## Au2ZnGeS3Te (Cm, No. 8)
r2SCAN+SOC results
unit cell volume: 375.2 Å³
number of formula units Z: 2
volume per atom: 23.45 Å³

## Sr4Cu2O7 (P2_1/c, No. 14)
r2SCAN+rVV10 results
cell volume: 354.9 Å³
number of atoms in the cell: 26
volume per atom: 13.65 Å³

## RbScO2 (I-42d)
r2SCAN+rVV10 results
cell volume: 298.6 Å³
number of formula units Z: 4

## HoHg3 (P63/mmc)
r2SCAN results
unit-cell volume (Z = 2): 183.8 Å³

## Ag6SnSb (Pmm2, No. 25)
rev-vdW-DF2 results
unit cell volume (Z = 1): 157.3 Å³

## KZn2AlO4 (I-42m)
LDA results
volume of the conventional unit cell: 189.6 Å³
number of formula units Z: 2

## MgInCu3Ag (R3m, No. 160)
r2SCAN-L results
unit cell volume (hexagonal axes, Z = 3): 285.1 Å³

## Co3Ag3Sb4 (Pm, No. 6)
r2SCAN+rVV10 results
cell volume: 1419 Å³
number of atoms in the cell: 80

## Sr3PCl3 (Pm-3m, No. 221)
PBEsol results
unit cell volume (7 atoms): 210.8 Å³

## Cd5STe4 (R3m, No. 160)
PBEsol results
cell volume V (hexagonal axes): 964.7 Å³
number of formula units Z: 3

## BeFeCoSi (F-43m, No. 216)
SevenNet-0 (machine-learned potential) results
unit cell volume (16 atoms): 155.6 Å³

## LiCdPtSn (F-43m, No. 216)
r2SCAN results
conventional cell volume: 280.4 Å³
number of atoms in the cell: 16
volume per atom: 17.52 Å³

## Ag3BiO4 (Fmm2, No. 42)
MACE-MPA-0 (machine-learned potential) results
unit-cell volume: 572.2 Å³
number of atoms in the cell: 32

## Sr6Te5Se (C2/m, No. 12)
r2SCAN results
unit cell volume: 876.7 Å³
number of formula units Z: 2

## Pt4Si (P4/nmm, No. 129)
r2SCAN+rVV10 results
unit cell volume: 152.3 Å³
number of formula units Z: 2
volume per atom: 15.23 Å³

## Y3Co2Pd (P4/mmm)
SevenNet-0 (machine-learned potential) results
unit-cell volume: 117.8 Å³
number of formula units Z: 1

## Ba3Ir4In4 (I-43m, No. 217)
r2SCAN results
unit cell volume: 569.8 Å³
number of atoms in the cell: 22
volume per atom: 25.90 Å³

## double perovskite La2MgSnO6
r2SCAN results
cell volume V (Z = 2): 259.6 Å³

## ordered MgS0.25Se0.75 (Pmm2, No. 25)
r2SCAN+rVV10 results
conventional cell volume: 200.8 Å³
number of atoms in the cell: 8

## WZn7 (Fm-3m, No. 225)
r2SCAN results
volume of the unit cell: 456.3 Å³
number of atoms in the cell: 32

## Pb4Si3C (P3m1, No. 156)
PBEsol results
unit cell volume: 213.6 Å³
number of formula units Z: 1
volume per atom: 26.70 Å³

## Cu6BSn2 (Fm-3m)
HSE06 results
unit cell volume: 504.9 Å³
number of atoms in the cell: 36
volume per atom: 14.03 Å³

## Mn3Pd6Bi (C2/m, No. 12)
r2SCAN results
unit cell volume: 637.6 Å³
number of atoms in the cell: 40

## In2AlPAs2 (Pm)
PET-OMAD-S (machine-learned potential) results
unit cell volume: 305.2 Å³
number of atoms in the cell: 12